DFT results

Task: estimate the GGA-PBEsol result for rock-salt PbSe (space group Fm-3m).
Answer: volume of the unit cell 227.5 Å³ and number of atoms in the cell 8